BaPd10Sr [#47] / r2SCAN meta-GGA / minimum Pd–Pd interatomic distance: 2.68 Å / minimum Sr–Pd interatomic distance: 3.12 Å / minimum Ba–Pd interatomic distance: 3.18 Å
NiPdP [P-62m] / r2SCAN meta-GGA / magnetization M: 0.00 μ_B/atom
Pb2CdSnTe4 [R3m] / DFT (PBEsol) (remark: doubtful: the gap is so narrow that the bands may be crossed or inverted) / calculated electronic band gap: 0.11 eV
C10H16Cu3N10Zn [#2] / r2SCAN+rVV10 / energy above the ground-state hull: 186 meV/atom / atomization energy per atom: 4.45 eV atom⁻¹ / ρ: 2.15 g/cm^3
Tl3DyBi2Se6 [C2/m] / r2SCAN+rVV10 / conduction-band effective mass: 0.26 m_e
cubic Ag(100)/hexagonal MgMoN2(10-12) junction, coincidence cell 2 / r2SCAN+rVV10 / d_min (film–substrate): 2.29 Å / interfacial dipole shift: -0.202 eV
C5H5CoN5O3 [#2] / r2SCAN+rVV10 / K/G: 2.26 / longitudinal speed of sound: 4.61 km/s / transverse sound velocity: 2.43 km/s / Debye sound velocity v_D: 2.72 km/s / Debye temperature θ_D: 382 K / minimum lattice thermal conductivity κ_min: 1.2 W/(m·K)
AlCu4Y [#65] / r2SCAN meta-GGA / average Bader charge of Y: 1.71 e / average Bader charge of Cu: -0.74 e / average Bader charge of Al: 1.24 e